Computed values

At the r2SCAN level, Mg4Pt2Ga3 (space group C2/m) shows a conventional cell volume of 320.2 Å³ and a number of atoms in the cell of 18.

At the r2SCAN level, AsIn3PSb (space group Cm) shows a conventional cell volume of 355.0 Å³ and a number of atoms in the cell of 12.